DFT results

Compound & Space group & Functional & Result \\
\hline
Ce$_{8}$S$_{17}$Ta & C2/m & r²SCAN & energy above hull 6 meV/atom; cohesive energy 5.50 eV/atom; states at Fermi level 0.91 per eV per atom; unenhanced Sommerfeld coefficient 55.9 mJ/(mol K²); density 5.06 g/cm³; formation energy with spin-orbit coupling -2.043 eV/atom \\
MnPdRhS4 & Imma & r²SCAN & energy above hull 57 meV/atom; cohesive energy 4.15 eV/atom; states at Fermi level 0.52 per eV per atom; unenhanced Sommerfeld coefficient 8.68 mJ/(mol K²); density 5.34 g/cm³ \\
CuNPdSr$_{2}$ & P4/mmm & r²SCAN & energy above hull 73 meV/atom; cohesive energy 3.77 eV/atom; states at Fermi level 0.18 per eV per atom; unenhanced Sommerfeld coefficient 2.15 mJ/(mol K²); density 5.75 g/cm³ \\
Cu$_{3}$Pd$_{2}$Zn$_{3}$ & Pmmm & r²SCAN & energy above hull 32 meV/atom; cohesive energy 3.34 eV/atom; states at Fermi level 0.32 per eV per atom; unenhanced Sommerfeld coefficient 6.08 mJ/(mol K²); density 9.56 g/cm³ \\
Ag$_{2}$Mg$_{3}$Y & P6$_{3}$/mmc & r²SCAN & energy above hull 22 meV/atom; cohesive energy 2.70 eV/atom; states at Fermi level 0.64 per eV per atom; unenhanced Sommerfeld coefficient 9.06 mJ/(mol K²); density 4.85 g/cm³ \\
Ir$_{3}$Rh$_{3}$Zr$_{2}$ & Pmmm & r²SCAN & energy above hull 0.0 meV/atom; cohesive energy 6.91 eV/atom; states at Fermi level 0.68 per eV per atom; unenhanced Sommerfeld coefficient 12.88 mJ/(mol K²); density 14.47 g/cm³; formation energy with spin-orbit coupling -0.769 eV/atom \\
B$_{6}$Ba$_{7}$FeO$_{18}$ & R$\bar{3}$ & r2SCAN+U & energy above hull 5 meV/atom; states at Fermi level 0.38 per eV per atom; unenhanced Sommerfeld coefficient 28.5 mJ/(mol K²); density 4.81 g/cm³ \\
Ga$_{2}$La$_{3}$Pd$_{4}$ & C2/m & r²SCAN & energy above hull 20 meV/atom; cohesive energy 4.63 eV/atom; states at Fermi level 0.75 per eV per atom; unenhanced Sommerfeld coefficient 15.84 mJ/(mol K²); density 8.15 g/cm³ \\
CrIr & Pnma & r²SCAN & energy above hull 80 meV/atom; cohesive energy 5.47 eV/atom; states at Fermi level 0.84 per eV per atom; unenhanced Sommerfeld coefficient 3.98 mJ/(mol K²); density 14.96 g/cm³; formation energy with spin-orbit coupling -0.172 eV/atom \\
InPdSn & F$\bar{4}$3m & r²SCAN & energy above hull 0.0 meV/atom; cohesive energy 3.69 eV/atom; states at Fermi level 0.33 per eV per atom; unenhanced Sommerfeld coefficient 2.31 mJ/(mol K²); density 8.52 g/cm³; formation energy with spin-orbit coupling -0.435 eV/atom \\
LaPdAgSn2 & I-4m2 & r²SCAN & energy above hull 56 meV/atom; cohesive energy 4.12 eV/atom; states at Fermi level 0.38 per eV per atom; unenhanced Sommerfeld coefficient 4.45 mJ/(mol K²); density 8.24 g/cm³; formation energy with spin-orbit coupling -0.639 eV/atom \\
Hf$_{2}$RuTc & Fm$\bar{3}$m & r²SCAN & energy above hull 0.0 meV/atom; cohesive energy 7.02 eV/atom; states at Fermi level 0.54 per eV per atom; unenhanced Sommerfeld coefficient 5.08 mJ/(mol K²); density 13.62 g/cm³; formation energy with spin-orbit coupling -0.711 eV/atom \\
Ag$_{5}$PdY$_{6}$ & Cmmm & r²SCAN & energy above hull 8 meV/atom; cohesive energy 4.01 eV/atom; states at Fermi level 0.57 per eV per atom; unenhanced Sommerfeld coefficient 16.2 mJ/(mol K²); density 6.98 g/cm³ \\
C$_{2}$MgO$_{6}$Rb & C2/c & r²SCAN & energy above hull 77 meV/atom; cohesive energy 5.29 eV/atom; states at Fermi level 0.13 per eV per atom; unenhanced Sommerfeld coefficient 3.0 mJ/(mol K²); density 2.86 g/cm³ \\
Ag$_{2}$Ba$_{2}$In$_{3}$ & C2/m & r²SCAN & energy above hull 91 meV/atom; cohesive energy 2.83 eV/atom; states at Fermi level 0.52 per eV per atom; unenhanced Sommerfeld coefficient 8.61 mJ/(mol K²); density 6.69 g/cm³ \\
Ge$_{6}$Y$_{4}$Zn$_{5}$ & Cmc2$_{1}$ & r²SCAN & energy above hull 0.0 meV/atom; cohesive energy 3.78 eV/atom; states at Fermi level 0.08 per eV per atom; unenhanced Sommerfeld coefficient 2.9 mJ/(mol K²); density 6.23 g/cm³ \\
LaPd4Sn2 & I4/mcm & r²SCAN & energy above hull 19 meV/atom; cohesive energy 4.58 eV/atom; states at Fermi level 0.48 per eV per atom; unenhanced Sommerfeld coefficient 7.84 mJ/(mol K²); density 9.51 g/cm³; formation energy with spin-orbit coupling -0.741 eV/atom \\
CoZn & P4/mmm & r²SCAN & energy above hull 71 meV/atom; cohesive energy 3.09 eV/atom; states at Fermi level 0.59 per eV per atom; unenhanced Sommerfeld coefficient 2.76 mJ/(mol K²); density 8.56 g/cm³ \\
CaInLaZn & F$\bar{4}$3m & r²SCAN & energy above hull 30 meV/atom; cohesive energy 2.96 eV/atom; states at Fermi level 0.37 per eV per atom; unenhanced Sommerfeld coefficient 3.48 mJ/(mol K²); density 5.34 g/cm³ \\
Al$_{2}$Cs$_{2}$GeSi & P4mm & r²SCAN & energy above hull 0.0 meV/atom; cohesive energy 3.03 eV/atom; states at Fermi level 0.17 per eV per atom; unenhanced Sommerfeld coefficient 2.34 mJ/(mol K²); density 3.94 g/cm³ \\
BiSe$_{2}$Sn$_{4}$Te & P2/m & r2SCAN+rVV10 & energy above hull 95 meV/atom; cohesive energy 3.25 eV/atom; states at Fermi level 0.45 per eV per atom; unenhanced Sommerfeld coefficient 8.48 mJ/(mol K²); density 7.00 g/cm³; formation energy with spin-orbit coupling -0.206 eV/atom \\
Sr6P2NS & P21/c & r2SCAN+rVV10 & energy above hull 82 meV/atom; cohesive energy 3.95 eV/atom; states at Fermi level 0.22 per eV per atom; unenhanced Sommerfeld coefficient 5.2 mJ/(mol K²); density 3.72 g/cm³ \\
Co$_{2}$CrNi$_{6}$ & Fmmm & r²SCAN & energy above hull 52 meV/atom; cohesive energy 4.50 eV/atom; states at Fermi level 0.80 per eV per atom; unenhanced Sommerfeld coefficient 16.92 mJ/(mol K²); density 8.93 g/cm³ \\
NbVNiPt & Pmmm & r²SCAN & energy above hull 73 meV/atom; cohesive energy 5.78 eV/atom; states at Fermi level 0.70 per eV per atom; unenhanced Sommerfeld coefficient 6.60 mJ/(mol K²); density 11.79 g/cm³; formation energy with spin-orbit coupling -0.424 eV/atom \\
TiFePt2 & I4/mmm & r²SCAN & energy above hull 0.0 meV/atom; cohesive energy 5.95 eV/atom; states at Fermi level 0.53 per eV per atom; unenhanced Sommerfeld coefficient 4.96 mJ/(mol K²); density 14.19 g/cm³; formation energy with spin-orbit coupling -0.763 eV/atom \\
Rh$_{5}$SiTi$_{2}$ & Pbam & r²SCAN & energy above hull 0.0 meV/atom; cohesive energy 6.10 eV/atom; states at Fermi level 0.42 per eV per atom; unenhanced Sommerfeld coefficient 8.00 mJ/(mol K²); density 9.68 g/cm³ \\
CoMnNi$_{14}$ & Amm2 & r²SCAN & energy above hull 38 meV/atom; cohesive energy 4.58 eV/atom; states at Fermi level 1.03 per eV per atom; unenhanced Sommerfeld coefficient 38.7 mJ/(mol K²); density 9.07 g/cm³ \\
SnZr$_{7}$ & Fm$\bar{3}$m & r²SCAN & energy above hull 64 meV/atom; cohesive energy 5.53 eV/atom; states at Fermi level 1.29 per eV per atom; unenhanced Sommerfeld coefficient 24.32 mJ/(mol K²); density 6.90 g/cm³; formation energy with spin-orbit coupling -0.148 eV/atom \\
MgTiZn & P4/nmm & r²SCAN & energy above hull 61 meV/atom; cohesive energy 2.74 eV/atom; states at Fermi level 0.64 per eV per atom; unenhanced Sommerfeld coefficient 4.53 mJ/(mol K²); density 4.30 g/cm³ \\
La2Au3Sb & Pmm2 & r²SCAN & energy above hull 65 meV/atom; cohesive energy 4.41 eV/atom; states at Fermi level 0.45 per eV per atom; unenhanced Sommerfeld coefficient 6.36 mJ/(mol K²); density 10.64 g/cm³; formation energy with spin-orbit coupling -0.980 eV/atom \\
Li$_{3}$PaS$_{6}$Zr$_{2}$ & C2/m & r²SCAN & energy above hull 31 meV/atom; cohesive energy 5.09 eV/atom; states at Fermi level 0.31 per eV per atom; unenhanced Sommerfeld coefficient 8.6 mJ/(mol K²); density 4.66 g/cm³; formation energy with spin-orbit coupling -1.737 eV/atom \\
CoIn$_{2}$La$_{8}$ & C2/m & r²SCAN & energy above hull 23 meV/atom; cohesive energy 4.01 eV/atom; states at Fermi level 0.91 per eV per atom; unenhanced Sommerfeld coefficient 23.6 mJ/(mol K²); density 6.77 g/cm³ \\